Q: What does DFT-r2SCAN give for Mg4MnS5 in C2/m?
A: The ΔE to next VB (same spin) is 0.02 eV.

Task: estimate the r2SCAN+U+rVV10 result for Mo3N2Cl11 in Pca2_1.
Answer: ΔE to next VB (same spin) 0.00 eV and separation of the valence-band edges of the two spin channels 0.56 eV

Task: estimate the r2SCAN+U result for MgFeTeO6 in P312.
Answer: ΔE to next VB (same spin) 0.35 eV

Task: estimate the r2SCAN+U result for Sr2CrMoO6 in C2/m.
Answer: ΔE to next VB (same spin) 0.90 eV

Task: estimate the r2SCAN+U result for CeGdAl2O6 in Imm2.
Answer: ΔE to next VB (same spin) 2.55 eV and separation of the valence-band edges of the two spin channels 2.57 eV

Task: estimate the DFT-r2SCAN result for K2PaMoO6 in I4/mmm.
Answer: ΔE to next VB (same spin) 1.98 eV

Task: estimate the DFT-r2SCAN result for Tl2CrNpO8 in Cmmm.
Answer: ΔE to next VB (same spin) 0.45 eV

Q: What does r2SCAN+U give for Sc2V3O8 in P-1?
A: The ΔE to next VB (same spin) is 0.08 eV.

Task: estimate the DFT-r2SCAN result for TlAc2OsO8 in P-1.
Answer: ΔE to next VB (same spin) 1.16 eV

Task: estimate the DFT-r2SCAN result for FeGa2Se4 in P-42m.
Answer: ΔE to next VB (same spin) 0.76 eV

Q: What does DFT-r2SCAN give for Fr3Cm(PO4)2 in P-3m1?
A: The ΔE to next VB (same spin) is 0.13 eV.

Task: estimate the r2SCAN+rVV10 result for RbVS2 in C2/c.
Answer: ΔE to next VB (same spin) 0.00 eV

Q: What does r2SCAN+U give for U(PO4)(OH) in Cmce?
A: The ΔE to next VB (same spin) is 0.00 eV.

Task: estimate the DFT-r2SCAN result for Sr2GaRuO6 in C2/m.
Answer: ΔE to next VB (same spin) 0.28 eV

Q: What does DFT-r2SCAN give for MnInAlS4 in Imma?
A: The ΔE to next VB (same spin) is 0.00 eV.

Q: What does r2SCAN+rVV10 give for RbHg2VBr8 in P-1?
A: The ΔE to next VB (same spin) is 0.11 eV.